First-principles data

PET-OMat-S+D3(BJ) (machine-learned potential) gives tetragonal Cs2UO4 (I4/mmm) a cell volume V of 289.1 Å³ and a number of atoms in the cell of 14.
PET-OMat-S+D3(BJ) (machine-learned potential) gives monoclinic Bi4SeTe5 (P2/m) a unit cell volume of 327.7 Å³, a number of atoms in the cell of 10 and a volume per atom of 32.77 Å³.
r2SCAN+rVV10 predicts that Cu2O (Pn-3m) has a unit-cell volume of 75.66 Å³ and a number of formula units Z of 2.
mBEEF predicts that rhombohedral SrBiSeS (R3m) has a cell volume V (hexagonal axes) of 344.5 Å³ and a number of atoms in the cell of 12.